{"formula": "V2O5", "sg": "P321", "xc": "r2SCAN+rVV10", "unit cell volume [Å³]": 121.0, "number of formula units Z": 1}
{"formula": "Na3BrI2", "sg": "P4/mmm", "xc": "PET-OMAD-S (machine-learned potential)", "unit cell volume (6 atoms) [Å³]": 177.3}
{"formula": "MoSn16Ge15Si31As", "sg": "P1", "xc": "DFT (r2SCAN)", "unit cell volume (Z = 1) [Å³]": 1549}
{"formula": "CuGaTe2", "sg": "P-4m2", "xc": "MACE-MPA-0 (machine-learned potential)", "unit cell volume [Å³]": 113.5, "number of atoms in the cell": 4, "volume per atom [Å³]": 28.37}
{"formula": "SnSiO4", "sg": "I41md", "xc": "PET-OMAD-S (machine-learned potential)", "unit cell volume [Å³]": 240.4, "number of formula units Z": 4}
{"formula": "monoclinic CuTiTeO₆", "sg": "No. 5", "xc": "DFT (r2SCAN)", "unit cell volume [Å³]": 202.1, "number of atoms in the cell": 18}
{"formula": "trigonal Ba₃Mn₂FeO₉", "sg": "No. 156", "xc": "DFT (PBEsol)", "unit cell volume (Z = 1) [Å³]": 179.4}
{"formula": "cubic Mg₃Co₄Si₄", "sg": "No. 217", "xc": "DFT (r2SCAN)", "unit cell volume (22 atoms) [Å³]": 319.8}
{"formula": "hexagonal RuCrCN", "sg": "No. 186", "xc": "DFT (r2SCAN)", "unit cell volume (Z = 2) [Å³]": 73.41}
{"formula": "orthorhombic PdPt₄Ga₃", "sg": "No. 65", "xc": "DFT (PBE)", "unit cell volume (16 atoms) [Å³]": 243.0}
{"formula": "Li", "sg": "Fm-3m", "xc": "MEAM (force field)", "unit cell volume [Å³]": 85.02, "number of atoms in the cell": 4, "volume per atom [Å³]": 21.26}
{"formula": "trigonal Cd₃HgSe₄", "sg": "No. 156", "xc": "DFT (PBEsol)", "unit cell volume [Å³]": 226.6, "number of formula units Z": 1}
{"formula": "rock-salt NaBr", "xc": "DFT-LDA", "unit cell volume (Z = 4) [Å³]": 194.2, "volume per atom [Å³]": 24.27}
{"formula": "rhombohedral ZnPb₄Se₅", "sg": "No. 166", "xc": "hybrid DFT (HSE06)", "unit cell volume (hexagonal axes, Z = 3) [Å³]": 810.7, "volume per atom [Å³]": 27.02}
{"formula": "TaNb2Sb3", "sg": "Imm2", "xc": "DFT (r2SCAN)", "unit cell volume (Z = 4) [Å³]": 509.2}
{"formula": "tetragonal RuO₂", "sg": "No. 136", "xc": "DFT (PBEsol)", "unit cell volume (6 atoms) [Å³]": 61.72}
{"formula": "ZnSi2Bi2", "sg": "P21/c", "xc": "r2SCAN+rVV10", "unit cell volume (Z = 16) [Å³]": 2040}
{"formula": "rhombohedral Fe₂Co₄PbSi", "sg": "No. 166", "xc": "PET-OMat-S (machine-learned potential)", "unit cell volume (hexagonal axes) [Å³]": 304.6, "number of atoms in the cell": 24}
{"formula": "monoclinic Pt₂Ni₂Ge₃Si", "sg": "No. 6", "xc": "DFT-LDA", "unit cell volume [Å³]": 113.6, "number of atoms in the cell": 8, "volume per atom [Å³]": 14.20}
{"formula": "rhombohedral SrNiCu₂", "sg": "No. 160", "xc": "PET-OMat-S (machine-learned potential)", "unit cell volume (hexagonal axes, Z = 3) [Å³]": 233.3}
{"formula": "hexagonal Y₄SnC₂Bi", "sg": "No. 187", "xc": "DFT (PBEsol)", "unit cell volume [Å³]": 175.5, "number of atoms in the cell": 8}
{"formula": "tetragonal TiZrO₄", "sg": "No. 88", "xc": "rigid-ion Morse (force field)", "unit cell volume [Å³]": 263.0, "number of formula units Z": 4}
{"formula": "trigonal Sn₂GeSSe₅", "sg": "No. 156", "xc": "r2SCAN+rVV10", "unit cell volume (Z = 1) [Å³]": 221.6, "volume per atom [Å³]": 24.62}
{"formula": "Mg13Cd3Zn2Ni3O21", "sg": "Cm", "xc": "r2SCAN+U", "unit cell volume (84 atoms) [Å³]": 826.6}
{"formula": "orthorhombic Nb₃N₅", "sg": "No. 63", "xc": "MACE-MPA-0 (machine-learned potential)", "unit cell volume (Z = 4) [Å³]": 423.1}
{"formula": "trigonal LiLuMgN₂", "sg": "No. 156", "xc": "DFT (r2SCAN)", "unit cell volume (5 atoms) [Å³]": 57.15}
{"formula": "tetragonal Zr₂N", "sg": "No. 136", "xc": "r2SCAN+SOC", "unit cell volume (Z = 2) [Å³]": 96.84}
{"formula": "trigonal YSc₂Al₃N₆", "sg": "No. 164", "xc": "rVV10", "unit cell volume (12 atoms) [Å³]": 128.1, "volume per atom [Å³]": 10.67}
{"formula": "tetragonal HfTaGe", "sg": "No. 129", "xc": "DFT (PBEsol)", "unit cell volume [Å³]": 107.3, "number of atoms in the cell": 6}
{"formula": "monoclinic Zr₆C₃O₂", "sg": "No. 12", "xc": "hybrid DFT (HSE06)", "unit cell volume [Å³]": 299.0, "number of atoms in the cell": 22, "volume per atom [Å³]": 13.59}
{"formula": "rhombohedral BaRhHf₇O₁₆", "sg": "No. 146", "xc": "r2SCAN0", "unit cell volume (hexagonal axes) [Å³]": 929.2, "number of atoms in the cell": 75}
{"formula": "trigonal Pt₂TiO₆", "sg": "No. 150", "xc": "r2SCAN+U", "unit cell volume [Å³]": 284.6, "number of formula units Z": 3}